{"formula": "TaNbAg", "sg": "P4/nmm", "xc": "DFT-HSE06", "unit-cell volume [Å³]": 106.1, "number of formula units Z": 2}
{"formula": "MgZn5N4", "sg": "No. 5", "xc": "DFT-r2SCAN", "unit-cell volume [Å³]": 226.4, "number of formula units Z": 2}
{"formula": "lead metagermanate", "sg": "No. 36", "xc": "DFT-r2SCAN", "unit-cell volume [Å³]": 325.8, "number of atoms in the cell": 20}
{"formula": "Zr2S", "sg": "P-3m1", "xc": "DFT-r2SCAN", "remark": "doubtful: two programs disagree under PBEsol", "unit-cell volume (3 atoms) [Å³]": 60.97}
{"formula": "Sn3Si2C", "sg": "No. 8", "xc": "PET-OMAD-S (machine-learned potential)", "unit-cell volume [Å³]": 253.6, "number of formula units Z": 2, "volume per atom [Å³]": 21.13}
{"formula": "RuIr2Cu2Al4", "sg": "No. 119", "xc": "DFT-PBEsol", "unit-cell volume [Å³]": 281.2, "number of formula units Z": 2, "volume per atom [Å³]": 15.62}
{"formula": "InCuO", "sg": "No. 11", "xc": "DFT-r2SCAN", "unit-cell volume [Å³]": 205.4, "number of atoms in the cell": 12}
{"formula": "SnSiO4", "sg": "No. 31", "xc": "DFT-PBEsol", "unit-cell volume [Å³]": 119.5, "number of formula units Z": 2, "volume per atom [Å³]": 9.958}
{"formula": "Pt5Pb", "sg": "No. 65", "xc": "DFT-PBEsol", "unit-cell volume [Å³]": 194.7, "number of atoms in the cell": 12}
{"formula": "SrAu2In2", "sg": "No. 129", "xc": "DFT-HSE06", "unit-cell volume (10 atoms) [Å³]": 252.5, "volume per atom [Å³]": 25.25}
{"formula": "SbAlCl6", "sg": "C2/m", "xc": "HSE06+D3", "unit-cell volume (32 atoms) [Å³]": 1031}
{"formula": "NpNiGa5", "sg": "No. 123", "xc": "DFT-r2SCAN", "unit-cell volume (7 atoms) [Å³]": 121.0, "volume per atom [Å³]": 17.28}